DFT results

| Formula | Symmetry | Functional | Remark | Result |
|---|---|---|---|---|
| Ba₂ZrS₂Te₂ | I4/mmm, No. 139 | DFT (r2SCAN) | - | cell volume (14 atoms) 446.9 Å³ |
| Hf₂TiMnAl₃ | P6mm, No. 183 | DFT (r2SCAN) | doubtful | unit cell volume (7 atoms) 121.0 Å³; volume per atom 17.28 Å³ |
| KNa₂Pb₂Cl₈ | P1̄, No. 2 | DFT (PBEsol) | doubtful: it relaxed to a cell whose proportions differ from the given one's by over 8% | volume of the conventional unit cell (Z = 1) 394.6 Å³ |
| TbIr2Si2 | I4/mmm | DFT (r2SCAN) | - | cell volume (Z = 2) 164.1 Å³ |
| Li₂CoSnO₄ | P2/m, No. 10 | r2SCAN+U | - | volume of the unit cell 79.44 Å³; number of formula units Z 1; volume per atom 9.930 Å³ |
| CsRb5C2O6F2 | Pm | DFT (r2SCAN) | - | cell volume V 306.8 Å³; number of formula units Z 1 |
| In₄AlN₅ | Cm, No. 8 | hybrid DFT (HSE06) | - | unit cell volume 286.0 Å³; number of formula units Z 2 |
| CoNi2Cu | P3m1 | PET-OMat-S (machine-learned potential) | - | cell volume (4 atoms) 44.19 Å³ |
| AgPdTi2F11 | C2/m | DFT (r2SCAN) | - | unit-cell volume 414.3 Å³; number of atoms in the cell 30 |
| Li₃Hg₂In₃Se₆S₂ | P1, No. 1 | SevenNet-0 (machine-learned potential) | - | unit cell volume 432.4 Å³; number of formula units Z 1 |
| Al₇Sb | P6̄m2, No. 187 | hybrid DFT (HSE06) | - | volume of the conventional unit cell (8 atoms) 144.8 Å³; volume per atom 18.10 Å³ |
| Ti₂PdCu₂ | Immm, No. 71 | DFT (r2SCAN) | - | unit-cell volume 141.2 Å³; number of formula units Z 2 |
| Mo3B4 | Immm | r2SCAN-L | - | unit-cell volume (Z = 2) 135.5 Å³; volume per atom 9.678 Å³ |
| Ag2Al2STe3 | P1 | DFT (PBEsol) | - | unit cell volume 218.4 Å³; number of formula units Z 1 |
| IrRhNi₂ | I4̄m2, No. 119 | DFT (r2SCAN) | - | unit cell volume 97.95 Å³; number of atoms in the cell 8 |
| Co₂Al₂GaSi | Imma, No. 74 | DFT (r2SCAN) | - | cell volume V 323.8 Å³; number of atoms in the cell 24 |
| SnSiO₄ | I4̄m2, No. 119 | DFT (PBEsol) | - | cell volume V 134.5 Å³; number of formula units Z 2 |
| SrCaGaTaO₆ | I4̄, No. 82 | DFT (r2SCAN) | - | volume of the unit cell 239.4 Å³; number of formula units Z 2; volume per atom 11.97 Å³ |
| NiZrO₃ | R3̄, No. 148 | DFT (r2SCAN) | - | unit cell volume (hexagonal axes) 340.5 Å³; number of atoms in the cell 30 |
| Pd₄Si | Cmmm, No. 65 | DFT (r2SCAN) | - | cell volume (Z = 2) 151.5 Å³ |
| (H₃O)In(HPO₃)₂ | P6₃mc, No. 186 | r2SCAN+rVV10 | - | unit cell volume (30 atoms) 323.1 Å³ |
| wurtzite GaP | P63mc | DFT (r2SCAN) | - | unit cell volume (Z = 2) 81.04 Å³ |
| Pd₂ZrIn | Fm3̄m, No. 225 | DFT (PBE) | - | cell volume (Z = 4) 291.0 Å³; volume per atom 18.19 Å³ |
| Cd₂₄Be₅SnSe₃₀ | C2, No. 5 | HSEsol | - | volume of the conventional unit cell (Z = 2) 3091 Å³; volume per atom 25.76 Å³ |